| Formula | Symmetry | Case | Functional | Remark | Result | expt. |
|---|---|---|---|---|---|---|
| orthorhombic SnSeTe | Pnma, #62 | - | r2SCAN meta-GGA | - | length of lattice vector a 16.52 Å; b-axis lattice constant 4.079 Å; c-axis length 6.046 Å | - |
| CdZn2Te3 | Cc | - | GW (G0W0@r2SCAN) | - | computed bandgap 2.14 eV | - |
| Heusler Ni2MnSn | - | - | r2SCAN meta-GGA | - | largest atom-resolved magnetic moment 3.84 μB; spontaneous magnetization 0.95 T; abs(P(EF)) 22 %; E(lowest non-FM order) − E(FM) 83 meV per magnetic atom | saturation magnetisation = 0.754 T (full Heusler, approximate value) |
| hexagonal Mg2RuSi | P6_3/mmc, #194 | - | r2SCAN meta-GGA | - | real part of the dielectric function at 633 nm -4.6; absorptive part ε2 of the complex permittivity for 633 nm light 12 | - |
| monoclinic K3Hg2SbO6 | C2/m, #12 | - | HSE06 hybrid DFT | - | computed lowest direct bandgap 3.10 eV; computed band gap in the presence of spin-orbit coupling 2.74 eV; computed direct band gap with SOC 3.10 eV | - |
| monoclinic TiCr2P3 | Pm, #6 | - | r2SCAN meta-GGA | - | Ti 3d partial density of states at the Fermi level per eV per Ti atom 0.93; Cr 3d partial density of states at the Fermi level per eV per Cr atom 0.68; P 3p partial density of states at the Fermi level per eV per P atom 0.15 | - |
| triclinic Co3TeO8 | P1, #1 | - | r2SCAN+U | - | effective hole mass 10° away from the [110] direction 2.9 m₀; effective hole mass 2° away from the [1−11] direction 9.7 m₀; effective hole mass 13° away from the [1−1−1] direction 11 m₀ | - |
| amorphous As45Se38S17 | - | - | r2SCAN meta-GGA | a learned potential made the glass | static relative permittivity εr 11.449 | - |
| orthorhombic Sc6SiS4 | Cmcm, #63 | - | r2SCAN meta-GGA | - | computed bandgap 0.00 eV | - |
| tetragonal Mg6ZnCoO8 | P4/mmm, #123 | - | r2SCAN+U | - | hole effective mass in the ab plane 3.1 m₀; hole eff. mass (c direction) 0.76 m₀ | - |
| orthorhombic LuZrMnB6 | Pbam, #55 | double counting: fixed, kelvin: 600 | PBEsol+DMFT at 600 K with a fixed double counting, paramagnetic | - | DMFT-calculated electronic gap of the paramagnet 0.0 eV; mass enhancement m*/m from DFT+DMFT 1.20; electronic specific heat coefficient γ per formula unit from dynamical mean-field theory 3.9 mJ/(mol K²); largest dynamically screened local magnetic moment along a single axis in the paramagnetic phase (DMFT) 0.20 μB; largest DMFT instantaneous on-site magnetic moment (z component) 1.87 μB | - |
| GdFe4B | P6/mmm | - | r2SCAN meta-GGA | - | ρ 8.18 g/cm^3; ΔE vs. competing phases -7 meV atom⁻¹; cohesive energy 4.97 eV/atom; total density of states (TDOS) at EF 0.39 per eV per atom | - |